| formula | symmetry | functional | result |
|---|---|---|---|
| Ba1 O3 Rb1 V1 | Cmce, orthorhombic | PBE+U | unit cell volume 935.5 Å³; number of formula units Z 8; volume per atom 19.49 Å³ |
| Cu(C2SO4F3)2·4H2O | P-1, triclinic | r2SCAN+U+rVV10 | cell volume 344.2 Å³; number of formula units Z 1 |
| Co13 Fe2 | I4/mmm, tetragonal | r²SCAN | unit cell volume (Z = 2) 332.7 Å³; volume per atom 11.09 Å³ |
| Fe1 O24 P6 Sn2 Ti3 | P1, triclinic | r2SCAN+U | unit cell volume (Z = 1) 472.3 Å³ |
| C12H16N6O10 | P-1, triclinic | r2SCAN+rVV10 | cell volume V (Z = 1) 367.4 Å³ |
| Al3 As2 In1 P2 | Pmm2, orthorhombic | r²SCAN | conventional cell volume (8 atoms) 182.7 Å³ |
| Hf2 Se6 Zr1 | P-31m, trigonal | PET-MAD-S 1.6+D3(BJ) (machine-learned potential) | volume of the unit cell (9 atoms) 226.8 Å³ |
| SrAgAuGe2 | I-4m2 | optPBE-vdW | cell volume 223.2 Å³; number of formula units Z 2 |